Compound; Method; Remark; Result
film of a-Si0.8Ge0.2O2 on GaN; r²SCAN with hybrid band edges; a learned potential made the glass; valence band lineup (GaN measured from Si0.8Ge0.2O2) 2.63 eV
a-HfO2/crystalline W3Ta interface, with 2 interfacial O atoms per nm²; r²SCAN with HSE06 band edges; "a learned potential made the glass; doubtful"; barrier height ΦBp 3.996 eV
a-HfSiO4/crystalline NbTaC2 interface; r²SCAN with HSE06 band edges; "a learned potential made the glass; doubtful"; barrier height ΦBp 4.282 eV
film of a-Mg0.6Y0.4O1.03N0.11 on GaN; r²SCAN with hybrid band edges; a learned potential made the glass; valence band lineup (GaN measured from Mg0.6Y0.4O1.03N0.11) 0.405 eV
a-HfO2/Au3Ta interface; r²SCAN with HSE06 band edges; "a learned potential made the glass; doubtful"; barrier height ΦBp 3.484 eV
a-ZrO2/Hf interface; r²SCAN with HSE06 band edges; "a learned potential made the glass; doubtful"; barrier height ΦBp 4.18 eV
amorphous Al2Hf2O7 on 4H-SiC(0001); r²SCAN with hybrid band edges; "a learned potential made the glass; this method failed its lab check"; "valence band lineup (4H-SiC measured from Al2Hf2O7) 2.18 eV; CBM of Al2Hf2O7 above the VBM of 4H-SiC 4.54 eV"
film of a-Ba0.9La0.1O1.05 on GaN; r²SCAN with hybrid band edges; a learned potential made the glass; valence band lineup (GaN measured from Ba0.9La0.1O1.05) -0.142 eV
crystalline Tc3Pt on amorphous HfO2 with 7 O/nm² between them; r²SCAN with HSE06 band edges; "a learned potential made the glass; doubtful"; barrier height ΦBp 2.54 eV
crystalline PtZn on amorphous ZrO2 with 4.5 O/nm² between them; r²SCAN with HSE06 band edges; "a learned potential made the glass; doubtful"; barrier height ΦBp 2.714 eV
crystalline ScTaC2 on amorphous ZrO2 with 7 O/nm² between them; r²SCAN with HSE06 band edges; "a learned potential made the glass; doubtful"; barrier height ΦBp 4.202 eV
largely disordered Cd3Al on amorphous Al2O3 with 7 O/nm² between them; r²SCAN with HSE06 band edges; "a learned potential made the glass; doubtful"; barrier height ΦBp 3.637 eV
Cd3Tl on amorphous ZrO2; r²SCAN with HSE06 band edges; "a learned potential made the glass; doubtful"; barrier height ΦBp 4.005 eV
film of a-Al0.5Hf0.5O1.5N0.17 on GaN; r²SCAN with hybrid band edges; a learned potential made the glass; valence band lineup (GaN measured from Al0.5Hf0.5O1.5N0.17) 0.468 eV
film of a-Hf0.8B0.2O1.9 on GaN; r²SCAN with hybrid band edges; a learned potential made the glass; valence band lineup (GaN measured from Hf0.8B0.2O1.9) 1.10 eV
crystalline HfZrC2 on amorphous Al2O3 with 2 O/nm² between them; r²SCAN with HSE06 band edges; "a learned potential made the glass; doubtful"; barrier height ΦBp 4.617 eV
a-ZrO2/La3Sc interface; r²SCAN with HSE06 band edges; "a learned potential made the glass; doubtful"; barrier height ΦBp 4.327 eV
film of a-Al0.6Hf0.4O1.7 on GaN; r²SCAN with hybrid band edges; a learned potential made the glass; valence band lineup (GaN measured from Al0.6Hf0.4O1.7) 1.295 eV
a-SiO2/In3Al interface; r²SCAN with HSE06 band edges; "a learned potential made the glass; doubtful"; barrier height ΦBp 5.29 eV
Ru3Lu on amorphous HfO2; r²SCAN with HSE06 band edges; "a learned potential made the glass; doubtful"; barrier height ΦBp 4.06 eV
a-HfO2/OsTa interface; r²SCAN with HSE06 band edges; "a learned potential made the glass; doubtful"; barrier height ΦBp 3.94 eV
a-HfSiO4/RhTl interface; r²SCAN with HSE06 band edges; "a learned potential made the glass; doubtful"; barrier height ΦBp 4.671 eV
Ca3Mn on amorphous HfSiO4; r²SCAN with HSE06 band edges; "a learned potential made the glass; doubtful"; barrier height ΦBp 5.26 eV
TiB2(10-12)/PdSe2(001); r²SCAN+rVV10 with HSE06 band edges; this method failed a lab check: a barrier's change between two metals on one substrate; barrier height ΦBp 0.235 eV